crystal  symmetry  method  unscreened plasma frequency [eV]  root-mean-square Fermi velocity [×10⁵ m/s]  λ × ρ$_{0}$ [×10⁻¹⁶ Ω m²]  lowest free-carrier plasma energy [eV]  max. plasma freq. [eV]  ρ × λ (best axis) [×10⁻¹⁶ Ω m²]
PbSr$_{3}$Tl$_{2}$  Cmmm, No. 65  DFT-r2SCAN  4.50  7.03  18.3  3.93  5.27  15.2
As$_{2}$Ni$_{4}$Yb  P4$_{2}$/mnm, No. 136  DFT-r2SCAN  3.00  2.31  14.1  2.80  3.35  12.1
Ag$_{4}$Au$_{3}$Pt$_{2}$  P$\bar{1}$, No. 2  DFT-r2SCAN  6.42  9.41  11.8  6.19  6.63  10.7
BRh$_{3}$Si  P2$_{1}$/m, No. 11  DFT-r2SCAN  2.73  2.60  18.3  2.49  2.89  16.7